Q: What does r2SCAN give for Zr₂Ta₄Al₃C₃ (zirconium tantalum aluminum carbide) (C2/c)?
A: The ωp is 2.76 eV, the root mean square (RMS) electron velocity on the Fermi surface is 3.55 ×10⁵ m/s, the resistivity–mean free path product (ρλ) is 24.9 ×10⁻¹⁶ Ω m², the ωp,min is 1.95 eV, the maximum Drude plasma frequency is 3.21 eV and the ρ × λ (best axis) is 19.7 ×10⁻¹⁶ Ω m².

Task: estimate the r2SCAN result for the Sr-Rh-Ga compound Sr₂Rh₅Ga₄ (Fmmm).
Answer: Sr 4d contribution to N(EF) in states per eV per Sr atom 0.19, Rh 4d contribution to N(EF) in states per eV per Rh atom 0.54, Ga 4s contribution to N(EF) in states per eV per Ga atom 0.042 and Ga 4p contribution to N(EF) in states per eV per Ga atom 0.38

Q: What does HSE06 give for marcasite-type FeP2 (Pnnm)?
A: The high-frequency dielectric constant is 14.8, the optical refractive index is 3.84, the n_max − n_min is 0.082, the reflectivity below the band gap is 0.345 and the electronic polarizability is 7.40 Å³ per formula unit.

Task: estimate the HSE06 result for a randomly mixed alloy of YₓGd₁₋ₓTiO₃ (x = 0.25) (Pnma).
Answer: calculated band gap 2.09 eV

Q: What does r2SCAN + spin-orbit coupling give for Nb2FePdSn2 (I-42d)?
A: The spin splitting ΔEVB is 12 meV and the conduction-electron spin splitting is 0.00 meV.

Q: What does r2SCAN give for Si at infinite dilution in anti-ThCr2Si2-type La₂BiO₂ (remark: it replaces Bi; with a chemical potential of -1.52 eV for the replaced atom)?
A: The solution energy relative to the elemental solute is 0.37 eV.

Task: estimate the r2SCAN+rVV10 result for C13H16N4PtS4 (P-1).
Answer: average Bader volume of N 15.7 Å^3, average Bader volume of H 6.4 Å^3, average Bader volume of Pt 21.4 Å^3, average Bader volume of C 8.8 Å^3 and average Bader volume of S 26.3 Å^3

Task: estimate the r2SCAN result for Ti2MnPtC (P4/mmm).
Answer: lightness (L*) 75, redness (a*) -6, CIE b* 2 and C*ab 6

Task: estimate the HSE06 + spin-orbit coupling result for conduction-band electrons in Ga₂SbS₄ (P4/nnc).
Answer: Seebeck coefficient at 600 K and a carrier concentration of 1e+18 cm⁻³ -707 μV/K, Seebeck coefficient at 600 K and a carrier concentration of 1e+19 cm⁻³ -509 μV/K, Seebeck coefficient at 600 K and a carrier concentration of 1e+20 cm⁻³ -310 μV/K and Seebeck coefficient at 600 K and a carrier concentration of 1e+21 cm⁻³ -110 μV/K

Q: What does vdW-DF3-opt2 give for C15 HfZn2 (Fd-3m)?
A: The ΔEf is -0.22 eV/atom.

Task: estimate the revTPSS result for gamma-CuBr (F-43m).
Answer: TO phonon frequency at Γ 128 1/cm
Measurements on it find a zone-centre TO phonon of 128 cm⁻¹ (zincblende, k = 0).

Task: estimate the r2SCAN result for SbAs₂P (P4mm).
Answer: average QTAIM charge of Sb 0.62 e, average QTAIM charge of As -0.05 e and average QTAIM charge of P -0.51 e

Task: estimate the r2SCAN result for ZnBeS₂ (zinc beryllium sulfide) (P3m1).
Answer: average on-site force constant of Zn 138 N/m, average on-site force constant of Be 112 N/m and average on-site force constant of S 173 N/m

Task: estimate the HSE06 result for Au₂SnSb₂ (gold tin antimonide) (R3̄m) ((0001)-plane biaxial strain: -3%).
Answer: V/N 23.7 Å^3/atom

Task: estimate the r2SCAN result for Zr7N8 (P-1).
Answer: ΔEf -1.89 eV/atom

Q: What does r2SCAN give for the Y-Ir-Au compound Y₂IrAu (P4/mmm)?
A: The interband part of Im ε(ω) at a photon energy of 0.5 eV is 32, the interband part of Im ε(ω) at a photon energy of 0.75 eV is 23, the interband part of Im ε(ω) at a photon energy of 1 eV is 20, the interband part of Im ε(ω) at a photon energy of 1.25 eV is 7.0, the interband part of Im ε(ω) at a photon energy of 1.5 eV is 6.7 and the interband part of Im ε(ω) at a photon energy of 2 eV is 6.9.